Calculated properties

Task: estimate the r2SCAN meta-GGA result for GaIn7Se8 (space group P6_3mc).
Answer: cell volume V 967.7 Å³ and number of atoms in the cell 32

Task: estimate the DFT (PBE) result for Ta2KSe4 (space group P-6m2).
Answer: unit cell volume (Z = 2) 361.9 Å³

Task: estimate the MACE-MPA-0 (machine-learned potential) result for Sc2SiSe (space group R-3m).
Answer: volume of the unit cell (hexagonal axes) 245.9 Å³ and number of atoms in the cell 12

Task: estimate the rigid-ion Morse (force field) result for TiSrO3 (space group P4mm) (remark: doubtful).
Answer: unit cell volume (Z = 1) 60.36 Å³

Task: estimate the MACE-MPA-0 (machine-learned potential) result for Mo2BiAgO8 (space group I-4).
Answer: unit cell volume (24 atoms) 337.2 Å³

Q: What does BEEF-vdW give for Mg2CdHf (space group P4/mmm)?
A: The volume of the unit cell (4 atoms) is 85.74 Å³.

Task: estimate the r2SCAN meta-GGA result for SnMo (space group P2_13).
Answer: conventional cell volume 148.3 Å³ and number of formula units Z 4

Q: What does rVV10 give for Zr2PtS4Se2 (space group P3m1)?
A: The unit cell volume is 205.6 Å³ and the number of formula units Z is 1.

Task: estimate the DFT (PBEsol) result for La6TeS12 (space group R-3).
Answer: volume of the unit cell (hexagonal axes) 1496 Å³ and number of formula units Z 3

Task: estimate the HISS result for Ba2TiSnO6 (space group Fm-3m).
Answer: unit cell volume (Z = 4) 523.0 Å³

Q: What does rMS-RPBEl give for ScAgSe2 (space group R-3m)?
A: The unit cell volume (hexagonal axes, Z = 3) is 269.1 Å³ and the volume per atom is 22.42 Å³.

Q: What does r2SCAN meta-GGA give for Ag2Sr8Si (space group Cm)?
A: The volume of the unit cell (Z = 2) is 921.8 Å³.